With r²SCAN, we obtain for Cs3RbNa4Se2Te2 (I4mm) a unit-cell volume of 874.5 Å³ and a number of atoms in the cell of 24.
Calculations on RhGe (Pnma) with r²SCAN yield a volume of the conventional unit cell (8 atoms) of 120.8 Å³.
With PET-OMAD-S (machine-learned potential), we obtain for As$_{2}$B$_{2}$GaSb (Imm2) a unit cell volume of 210.2 Å³, a number of formula units Z of 2 and a volume per atom of 17.52 Å³.
Calculations on LaNNiSn (P4/nmm) with r²SCAN yield a cell volume V (Z = 2) of 145.5 Å³.
With PET-MAD-S 1.6 (machine-learned potential), we obtain for Au$_{4}$IN (I-4m2) a unit cell volume (12 atoms) of 239.6 Å³.
With optB86b-vdW, we obtain for HfTa2V3N6 (P-6m2) a unit cell volume (12 atoms) of 117.4 Å³.
With r2SCAN+U, we obtain for Cu$_{6}$O$_{13}$Rb$_{7}$ (Cmcm) a unit-cell volume of 2082 Å³, a number of atoms in the cell of 104 and a volume per atom of 20.02 Å³.
With r2SCAN+SOC, we obtain for Na$_{2}$PtS$_{2}$ (Cmc2$_{1}$) a unit-cell volume of 400.5 Å³ and a number of atoms in the cell of 20.